DFT results

La$_2$Ni$_3$Ge (space group No. 187) by r2SCAN meta-GGA → elastic constant (C11) 145 GPa, elastic constant (C12) 92.6 GPa, elastic constant (C13) 59.8 GPa, elastic constant (C33) 124 GPa, elastic constant (C44) 28.5 GPa
NdRuSi (space group P4/nmm) by r2SCAN meta-GGA → elastic constant (C11) 205 GPa, elastic constant (C12) 70.9 GPa, elastic constant (C13) 49.5 GPa, elastic constant (C33) 90.4 GPa, elastic constant (C44) 32.6 GPa, elastic constant (C66) 105 GPa
Y$_6$PtAs$_2$Se$_3$ (space group No. 12) by r2SCAN meta-GGA → elastic constant (C11) 152 GPa, elastic constant (C12) 31.6 GPa, elastic constant (C13) 35.0 GPa, elastic constant (C22) 140 GPa, elastic constant (C23) 66.3 GPa, elastic constant (C33) 131 GPa
MgNiO3 (space group R-3) by r2SCAN+U → elastic constant (C11) 342 GPa, elastic constant (C12) 134 GPa, elastic constant (C13) 113 GPa, elastic constant (C33) 285 GPa, elastic constant (C44) 103 GPa, elastic constant (C14) 5.0 GPa
SrCuAuGe2 (space group I-4m2) by r2SCAN meta-GGA → elastic constant (C11) 144 GPa, elastic constant (C13) 58.6 GPa, elastic constant (C33) 138 GPa, elastic constant (C66) 24.7 GPa
SrCF (space group No. 12) by r2SCAN meta-GGA → elastic constant (C11) 99.1 GPa, elastic constant (C12) 38.3 GPa, elastic constant (C13) 49.0 GPa, elastic constant (C22) 94.7 GPa, elastic constant (C23) 32.1 GPa, elastic constant (C33) 91.2 GPa
Sr$_2$Mg$_6$AgZn (space group No. 166) by r2SCAN meta-GGA → elastic constant (C11) 59.0 GPa, elastic constant (C12) 16.3 GPa, elastic constant (C13) 25.5 GPa, elastic constant (C33) 51.8 GPa, elastic constant (C44) 30.0 GPa, elastic constant (C14) -10.7 GPa
PdPt$_6$Zn$_2$ (space group No. 12) by r2SCAN meta-GGA → elastic constant (C44) 45.8 GPa, elastic constant (C55) 79.0 GPa, elastic constant (C66) 57.7 GPa, elastic constant (C15) 24.8 GPa, elastic constant (C25) -32.1 GPa, elastic constant (C35) 25.8 GPa
Hf2TiNi3PdAs4 (space group Pm) by r2SCAN meta-GGA → elastic constant (C11) 213 GPa, elastic constant (C12) 104 GPa, elastic constant (C13) 93.4 GPa, elastic constant (C22) 226 GPa, elastic constant (C23) 110 GPa, elastic constant (C33) 269 GPa
VMoGaC (space group P63mc) by r2SCAN meta-GGA → elastic constant (C11) 345 GPa, elastic constant (C12) 94.8 GPa, elastic constant (C13) 149 GPa, elastic constant (C33) 312 GPa, elastic constant (C44) 153 GPa
C$_{14}$H$_{18}$Ag$_2$Br$_4$N$_2$ (space group No. 14) by r2SCAN+rVV10 → elastic constant (C11) 13.2 GPa, elastic constant (C12) 13.2 GPa, elastic constant (C13) 11.1 GPa, elastic constant (C22) 20.3 GPa, elastic constant (C23) 12.5 GPa, elastic constant (C33) 18.3 GPa
Mg$_2$Pt$_3$Al (space group No. 65) by r2SCAN meta-GGA → elastic constant (C44) 86.6 GPa, elastic constant (C55) 86.8 GPa, elastic constant (C66) 107 GPa
C$_4$H$_5$O$_3$F$_3$ (space group No. 2) by r2SCAN+rVV10 → elastic constant (C11) 63.6 GPa, elastic constant (C12) 10.9 GPa, elastic constant (C13) 0.4 GPa, elastic constant (C22) 18.0 GPa, elastic constant (C23) 8.0 GPa, elastic constant (C33) 23.5 GPa
Y$_3$Mg$_3$ZnGa$_2$ (space group No. 189) by r2SCAN meta-GGA → elastic constant (C11) 107 GPa, elastic constant (C12) 25.9 GPa, elastic constant (C13) 52.3 GPa, elastic constant (C33) 91.4 GPa, elastic constant (C44) 64.6 GPa
Zr$_2$Ni$_2$Zn$_3$ (space group No. 12) by r2SCAN meta-GGA → elastic constant (C46) -7.2 GPa
Au$_4$Al (space group No. 198) by r2SCAN meta-GGA → elastic constant (C11) 155 GPa, elastic constant (C12) 137 GPa, elastic constant (C44) 30.4 GPa
TlSrVO$_4$ (space group No. 19) by r2SCAN meta-GGA → elastic constant (C44) 31.8 GPa, elastic constant (C55) 30.4 GPa, elastic constant (C66) 26.3 GPa
Cu$_6$Zn$_5$Ge (space group No. 10) by r2SCAN meta-GGA → elastic constant (C11) 165 GPa, elastic constant (C12) 139 GPa, elastic constant (C13) 78.3 GPa, elastic constant (C22) 152 GPa, elastic constant (C23) 95.5 GPa, elastic constant (C33) 223 GPa
Cs$_2$LiInBi$_2$ (space group No. 72) by r2SCAN+rVV10 → elastic constant (C11) 37.5 GPa, elastic constant (C12) 11.7 GPa, elastic constant (C13) 1.7 GPa, elastic constant (C22) 27.5 GPa, elastic constant (C23) 11.0 GPa, elastic constant (C33) 39.9 GPa
Cs$_3$BiSe$_3$ (space group No. 198) by r2SCAN+rVV10 → elastic constant (C11) 22.1 GPa, elastic constant (C12) 7.3 GPa, elastic constant (C44) 5.1 GPa
NiRuSe4 (space group P21/c) by r2SCAN meta-GGA → elastic constant (C44) 69.0 GPa, elastic constant (C55) 59.9 GPa, elastic constant (C66) 61.1 GPa, elastic constant (C15) 11.9 GPa, elastic constant (C25) 0.8 GPa, elastic constant (C35) -6.4 GPa
indium telluride chloride (space group No. 14) by r2SCAN+rVV10 → elastic constant (C11) 27.6 GPa, elastic constant (C12) 15.3 GPa, elastic constant (C13) 5.5 GPa, elastic constant (C22) 37.5 GPa, elastic constant (C23) 12.0 GPa, elastic constant (C33) 38.9 GPa
V$_2$MnRu$_3$ (space group No. 123) by r2SCAN meta-GGA → elastic constant (C11) 398 GPa, elastic constant (C12) 165 GPa, elastic constant (C13) 150 GPa, elastic constant (C33) 302 GPa, elastic constant (C44) 111 GPa, elastic constant (C66) 127 GPa
CaCu$_8$As$_4$ (space group No. 87) by r2SCAN meta-GGA → elastic constant (C16) 2.4 GPa